With r²SCAN, we obtain for hexagonal Cu6Hf2Y (#191) a CIELAB lightness L* of 84, a colour parameter a* of 0.00, a CIELAB b* of 16 and a CIELAB chroma C* of 16.
With r2SCAN+U, we obtain for RbMoF6 (Immm) a hull distance of 33 meV/atom and a mass per unit volume of 2.36 g/cm3.
Calculations on Nb5Si4 (P63/mcm) with r²SCAN yield an ε″ (interband, 3 eV) of 15 and an ε″ (interband, 5 eV) of 11.
Calculations on hole transport in trigonal B12H18N2Na2 (#164) with r2SCAN+SOC (remark: The holes are so heavy that they may hop rather than move in bands, which the calculation assumes) yield a maximum PF/τ at 300 K of 22 ×10¹⁰ W/(m K² s), a maximum PF/τ at 600 K of 22 ×10¹⁰ W/(m K² s) and a maximum PF/τ at 900 K of 20 ×10¹⁰ W/(m K² s).
With r²SCAN, we obtain for orthorhombic Ag5Ga2In (#71) a V/N of 17.9 Å³ per atom.
With r²SCAN, we obtain for monoclinic BaClF4Tl (#12) a dNN(Tl–F) of 2.13 angstrom, a dNN(Tl–Cl) of 2.40 angstrom and a dNN(Ba–F) of 2.52 angstrom.
With r²SCAN, we obtain for triclinic Ag2Al3 (#1) a free-carrier plasma frequency of 7.08 eV, an RMS Fermi velocity of 9.81 ×10⁵ m/s, a ρλ of 10.2 ×10⁻¹⁶ Ω m², a smallest principal plasma frequency of 6.70 eV, a maximum plasma frequency of 7.32 eV and a best-axis ρλ of 9.56 ×10⁻¹⁶ Ω m².
Calculations on tetragonal CaO2Y2 (#139) with r2SCAN+rVV10 yield a V/N of 26.1 Å³ per atom.
With LAK, we obtain for C14 HfMn2 (#194) a spin moment per Hf atom of 0.30 μB and a spin moment per Mn atom of 3.69 μB.
With r2SCAN-L, we obtain for tetragonal Cd2RuZr3 (#123) a D(E) averaged from about 0.2 eV below to about 0.2 eV above EF of 0.857 states/eV per atom.
With r2SCAN with HSE06 band edges, we obtain for a N vacancy (V_N) in tetragonal Be2N2Sr (#140) (remark: further charges may be stable) a N_unpaired (q = +3) of 0.00, a N_unpaired (q = +2) of 1 and a N_unpaired (q = +1) of 0.00.
With r²SCAN, we obtain for hexagonal Co3MnSc2 (#194) a shear modulus of 41.1 GPa, a Young's modulus of 111 GPa, a Poisson's ratio σ of 0.35, a mass per unit volume of 6.19 g/cm3, a bulk modulus −V(∂P/∂V) of 120 GPa and an elastic anisotropy index Aᵁ of 1.1.
Calculations on YScPt2 (Amm2) with r²SCAN yield a bare intraband plasma frequency ħω_p of 4.56 eV, a smallest principal value of unscreened ħω_p of 3.49 eV, a lowest plasmon frequency of 11.81 eV, a solar energy absorption of an opaque layer of 45 %, a T_lum (film thickness 10 nm) of 25 % and a hyperbolic spectral bandwidth Δ(ħω) of 0.00 eV.
With r2SCAN with HSE06 band edges, we obtain for Y replacing Ca (Y_Ca) in orthorhombic CaO7P2Pd (#74) a donor level (+/0) above Ev of 2.09 eV and a donor ionization energy (+/0) of 0.28 eV.
Calculations on tetragonal BaCa2OP2Sr (#107) (under uniaxial strain of +1% in the [001] direction, other dimensions fixed) with HSE06 yield a calculated energy band gap of 1.51 eV.
Calculations on scheelite-type GeHfO4 with r2SCAN+rVV10 yield a mass per unit volume of 8.50 g/cm3, an energy relative to competing phases of -21 meV/atom and a cohesive energy per atom of 6.59 eV atom⁻¹.
Calculations on α-MoNiO4 (#12) with r²SCAN yield a ΔHf of -1.84 eV atom⁻¹. Experiment gives it a formation enthalpy of -251.3 kcal/mol (298 K).
With r2SCAN+rVV10, we obtain for rhombohedral FeY (#166) an ε″ (interband, 3 eV) of 12 and an ε″ (interband, 5 eV) of 5.2.
With r2SCAN+rVV10, we obtain for Cl8N4P4 (K form) a hull distance of 6 meV/atom, a cohesive energy per atom of 3.52 eV atom⁻¹ and a mass per unit volume of 2.30 g/cm3. In experiments on it, the density is 2.2 g/cm³ (X-ray lattice constants).
With PBEsol, we obtain for A15 Cr3Rh ((001)-plane biaxial strain: -1%) a V/N of 11.8 Å³ per atom.
With r²SCAN, we obtain for cubic LaPd4Si12 (#204) a λ at the reflectance dip of 700 nm and a minimum reflectance of the dip of 50 %.
Calculations on tetragonal AgIr2Sc3 (#123) with r²SCAN yield a DOS(EF) of 0.43 per eV per atom.
With WC, we obtain for tetragonal C3NbVW (#107) (under uniaxial strain of +1.5% in the [100] direction, other dimensions fixed) a calculated energy band gap of 0.00 eV.
Calculations on hexagonal N3Sc4Zn (#194) with r²SCAN yield a net magnetization of 0.04 Bohr magnetons per atom.